Simulation summary

F₁₄In₆SeTe [Cm, monoclinic] by rev-vdW-DF2 -> unit cell volume (44 atoms) 963.7 Å³, volume per atom 21.90 Å³
Al₂TaTi [Cmmm, orthorhombic] by MS1 -> unit cell volume 130.1 Å³, number of formula units Z 2
(HF)3(NF3) [P1] by r2SCAN+D3 -> cell volume V (Z = 1) 124.6 Å³, volume per atom 12.46 Å³
InMgPt [F4̄3m, cubic] by r2SCAN -> cell volume V (Z = 4) 252.2 Å³
Nb2WC2 [R3m] by r2SCAN+SOC -> volume of the conventional unit cell (hexagonal axes) 186.6 Å³, number of formula units Z 3
B₂Ir₅Mg₂Sb [P4/mbm, tetragonal] by PBEsol -> unit cell volume 273.0 Å³, number of atoms in the cell 20
Sr2AlVO6 [Fm-3m] by MS2 -> unit cell volume (Z = 4) 438.6 Å³
delafossite copper indium oxide [R3̄m, rhombohedral] by AM05 -> volume of the conventional unit cell (hexagonal axes, Z = 3) 164.9 Å³
Si₆VW₂ [Immm, orthorhombic] by MACE-MPA-0 (machine-learned potential) -> unit cell volume 240.2 Å³, number of formula units Z 2, volume per atom 13.34 Å³
CdF₆Sn [P312, trigonal] by PBEsol -> cell volume V (8 atoms) 118.5 Å³
Ca₂Li₂O₁₃Si₅ [P1̄, triclinic] by r2SCAN -> volume of the conventional unit cell 535.5 Å³, number of formula units Z 2
ScBi2SbTe6 [R3m] by LDA -> conventional cell volume (hexagonal axes) 945.5 Å³, number of formula units Z 3, volume per atom 31.52 Å³
IrNiSb₂Sr [P4/nmm, tetragonal] by r2SCAN -> volume of the unit cell 216.7 Å³, number of atoms in the cell 10
PtScZn [I4mm, tetragonal] by r2SCAN -> unit cell volume 99.60 Å³, number of atoms in the cell 6
F₄MgZn [I4₁/a, tetragonal] by PET-OMat-S (machine-learned potential) -> conventional cell volume (24 atoms) 278.4 Å³
S₂SeTeZn₄ [Pm, monoclinic] by LDA -> cell volume V 169.5 Å³, number of atoms in the cell 8
Be2Si2P3Sb [C2] by PET-OMat-S (machine-learned potential) -> conventional cell volume (16 atoms) 297.9 Å³
AuBa₈InPt₂ [P2/m, monoclinic] by r2SCAN -> unit cell volume (12 atoms) 583.9 Å³, volume per atom 48.66 Å³
CoTi2WN5 [Cm] by r2SCAN -> unit cell volume 183.4 Å³, number of formula units Z 2, volume per atom 10.19 Å³
LaPdSe₃Y [P2₁/m, monoclinic] by r2SCAN -> unit cell volume (Z = 2) 295.6 Å³, volume per atom 24.63 Å³
FeSeTe₃Ti₂ [Cm, monoclinic] by PET-OMat-S (machine-learned potential) -> volume of the unit cell 313.1 Å³, number of formula units Z 2, volume per atom 22.36 Å³
HfRuTe [F-43m] by PBEsol (remark: doubtful: two programs disagree under PBEsol) -> cell volume (Z = 4) 243.2 Å³
Co5Ni7 [Cmmm] by r2SCAN -> volume of the conventional unit cell (Z = 2) 254.2 Å³
YCo3Si [P4/nmm] by r2SCAN -> volume of the unit cell 150.8 Å³, number of formula units Z 2